{"compound": "MnPd4Al", "space_group": "C2/m", "method": "r²SCAN", "magnitude of CQ(Al) [MHz]": 1.62, "highest ν_NQR(Al) [MHz]": 0.433}
{"compound": "tetragonal BaTiO3", "space_group": "P4mm", "method": "r²SCAN", "magnitude of CQ(Ti) [MHz]": 11.2, "highest ν_NQR(Ti) [MHz]": 2.40}
{"compound": "La3BiN", "space_group": "P6_3/mmc", "method": "r²SCAN+rVV10", "magnitude of CQ(Bi) [MHz]": 16.3, "highest ν_NQR(Bi) [MHz]": 2.71, "principal component of the electric field gradient at the nitrogen site [×10²¹ V/m²]": -0.62, "η of the EFG at N": 0.00, "magnitude of CQ(N) [MHz]": 0.305, "highest ν_NQR(N) [MHz]": 0.228}
{"compound": "CoZn2Ga", "space_group": "Pmmn", "method": "r²SCAN", "magnitude of CQ(Zn) [MHz]": 5.36, "highest ν_NQR(Zn) [MHz]": 1.50, "principal component of the electric field gradient at the gallium site [×10²¹ V/m²]": 5.76, "η of the EFG at Ga": 0.36, "magnitude of CQ(Ga) [MHz]": 23.8, "highest ν_NQR(Ga) [MHz]": 12.1}
{"compound": "ZnInGaBr4", "space_group": "P2_1/m", "method": "r²SCAN+rVV10", "magnitude of CQ(In) [MHz]": 39.1, "highest ν_NQR(In) [MHz]": 6.51, "principal component of the electric field gradient at the gallium site [×10²¹ V/m²]": 2.67, "η of the EFG at Ga": 0.13, "magnitude of CQ(Ga) [MHz]": 11.0, "highest ν_NQR(Ga) [MHz]": 5.53}
{"compound": "La2MgRu2", "space_group": "C2/c", "method": "r²SCAN", "magnitude of CQ(Mg) [MHz]": 10.1, "highest ν_NQR(Mg) [MHz]": 2.73, "principal component of the electric field gradient at the ruthenium site [×10²¹ V/m²]": -12.3, "η of the EFG at Ru": 0.80, "magnitude of CQ(Ru) [MHz]": 136, "highest ν_NQR(Ru) [MHz]": 37.3}
{"compound": "TiNiPt2", "space_group": "P4/mmm", "method": "r²SCAN", "magnitude of CQ(Ni) [MHz]": 10.8, "highest ν_NQR(Ni) [MHz]": 5.40}
{"compound": "HfNbNiGe2", "space_group": "C2/m", "method": "r²SCAN", "magnitude of CQ(Nb) [MHz]": 36.6, "highest ν_NQR(Nb) [MHz]": 5.86, "principal component of the electric field gradient at the nickel site [×10²¹ V/m²]": 1.49, "η of the EFG at Ni": 0.54, "magnitude of CQ(Ni) [MHz]": 5.84, "highest ν_NQR(Ni) [MHz]": 3.06}